Compound & Symmetry & System & Method & Result \\
\hline
La2Pt4CuSi3 & P-4m2, no. 115 & (001) facet, terminated by Si over 2 Pt and, on the other side, terminated by La over Pt & DFT (r2SCAN) & mean specific surface energy 1.50 J m-2; isotropic part of the mean tensile surface stress 0.6 N/m \\
TaV2C & Cmcm, no. 63 & (001) facet, terminated by V over V and, on the other side, terminated by TaC over V & DFT (r2SCAN) & mean specific surface energy 3.39 J m-2; isotropic part of the mean tensile surface stress 3.4 N/m \\
La5Ge6 & Cmmm & (010) surface, ending in La over Ge & DFT (r2SCAN) & mean specific surface energy 0.70 J m-2; isotropic part of the mean tensile surface stress 1.3 N/m \\
Cu2FeSnSe4 & I-42m, no. 121 & (110) facet, terminated by half a plane of Se over 2 Cu and, on the other side, terminated by half a plane of Se over FeSnSe2 & DFT (r2SCAN) & mean specific surface energy 0.50 J m-2; isotropic part of the mean tensile surface stress 0.8 N/m \\
ZrMnIr & Imma, no. 74 & (011) facet, terminated by Mn2Ir over Zr and, on the other side, terminated by Zr over Ir & DFT (r2SCAN) & mean specific surface energy 2.30 J m-2; isotropic part of the mean tensile surface stress 1.3 N/m \\
ZrMn4Al & F-43m & (100) surface, ending in Zr over 2 Mn and, on the other side, ending in 2 Mn over Al & DFT (r2SCAN) & mean specific surface energy 2.03 J m-2; isotropic part of the mean tensile surface stress 0.0 N/m \\
Ti2AlN & P63/mmc, no. 194 & (0001) facet, terminated by Al over Ti and, on the other side, terminated by Ti over N & DFT (r2SCAN) & mean specific surface energy 2.37 J m-2; isotropic part of the mean tensile surface stress 1.8 N/m \\
TbIrIn & P-62m, no. 189 & (11-21) facet, terminated by IrIn over Tb and, on the other side, terminated by 2 Ir over 2 Tb & DFT (r2SCAN) & mean specific surface energy 1.20 J m-2; isotropic part of the mean tensile surface stress 1.3 N/m \\
Sc3Si5 & Fdd2, no. 43 & (101) facet, terminated by half a plane of Si over 2 Si & DFT (r2SCAN) & mean specific surface energy 1.09 J m-2; isotropic part of the mean tensile surface stress 0.9 N/m \\
MnCr2Se6 & C2/m, no. 12 & (40-1) facet, terminated by Se over Se, Mn, Se and Cr and, on the other side, terminated by Se over Se, Cr, Se and Cr & r²SCAN+rVV10 & mean specific surface energy 0.47 J m-2; isotropic part of the mean tensile surface stress 0.6 N/m \\
MgZn7Se8 & F-43m, no. 216 & (110) facet, terminated by MgZn3Se4 over Zn4Se4 and, on the other side, terminated by Zn4Se4 over MgZn3Se4 & DFT (r2SCAN) & mean specific surface energy 0.43 J m-2; isotropic part of the mean tensile surface stress 0.3 N/m \\
Nb2RuPtSn2 & I-42d, no. 122 & (001) facet, terminated by half a plane of RuPt over Nb2Sn2 & DFT (r2SCAN) & mean specific surface energy 2.23 J m-2; isotropic part of the mean tensile surface stress 1.8 N/m \\
Ba3Au2In4 & C2/m, no. 12 & (20-1) facet, terminated by Au over Ba and, on the other side, terminated by Ba over In & DFT (r2SCAN) & mean specific surface energy 0.67 J m-2; isotropic part of the mean tensile surface stress 0.1 N/m \\
AgCuHgSiS4 & I-4, no. 82 & (112) facet, terminated by half a plane of S over 2 S and, on the other side, terminated by half a plane of S over S and AgCuHgSi & DFT (r2SCAN) & mean specific surface energy 0.53 J m-2; isotropic part of the mean tensile surface stress 0.3 N/m \\
In3GaSb4 & I-42m & (101) surface, ending in Sb over In and, on the other side, ending in In over Sb & r²SCAN+rVV10 & mean specific surface energy 0.82 J m-2; isotropic part of the mean tensile surface stress 1.6 N/m \\
AgInTe2 & I-42d & (101) surface, ending in Ag over Te and Ag and, on the other side, ending in Te over In, Te and In & r²SCAN+rVV10 & mean specific surface energy 0.41 J m-2; isotropic part of the mean tensile surface stress 0.2 N/m \\
VO3 & C2/m, no. 12 & (001) facet, terminated by 2 O over 2 V and, on the other side, terminated by O over O & r²SCAN+rVV10 & mean specific surface energy 0.072 J m-2; cleavage energy 9.0 meV/Å^2; isotropic part of the mean tensile surface stress 0.1 N/m \\
CaMnBi2 & P4/nmm, no. 129 & (001) facet, terminated by Ca over Bi and, on the other side, terminated by 2 Bi over Ca & r²SCAN+rVV10 & mean specific surface energy 0.91 J m-2; isotropic part of the mean tensile surface stress 0.5 N/m \\
Sc5Ag4In & P4/mmm & (100) surface, ending in 4 Ag (out of Ag4In) over 5 Sc and, on the other side, ending in In (out of Ag4In) over 5 Sc & DFT (r2SCAN) & mean specific surface energy 1.46 J m-2; isotropic part of the mean tensile surface stress 1.0 N/m \\
SrV6O11 & P63/mmc, no. 194 & (10-11) facet, terminated by half a plane of O over V and, on the other side, terminated by half a plane of O over V and VO4 & DFT (r2SCAN) & mean specific surface energy 1.36 J m-2; isotropic part of the mean tensile surface stress 0.4 N/m \\
Sr2AuGa7 & P4mm, no. 99 & (100) facet, terminated by SrAuGa3 over SrGa4 and, on the other side, terminated by SrGa4 over SrAuGa3 & DFT (r2SCAN) & mean specific surface energy 0.81 J m-2; isotropic part of the mean tensile surface stress 1.8 N/m \\
α-Fe6Ga5 & - & (110) facet, terminated by FeGa over Fe and, on the other side, terminated by Ga over Fe & DFT (r2SCAN) & mean specific surface energy 1.84 J m-2; isotropic part of the mean tensile surface stress 1.5 N/m \\
NbP2 & C2/m, no. 12 & (001) facet, terminated by Nb over P and, on the other side, terminated by P over P & DFT (r2SCAN) & mean specific surface energy 1.73 J m-2; isotropic part of the mean tensile surface stress 0.9 N/m \\
Y3Cu2 & Cmmm, no. 65 & (001) facet, terminated by YCu2 over 2 Y and, on the other side, terminated by 2 Y over YCu2 & DFT (r2SCAN) & mean specific surface energy 1.19 J m-2; isotropic part of the mean tensile surface stress 1.1 N/m \\